DFT results

1. orthorhombic Sn3Ti2 (010) in Cmce, No. 64: PET-MAD adsorption energy of whole CH4 by a learned potential, which relaxed the structures -0.32 eV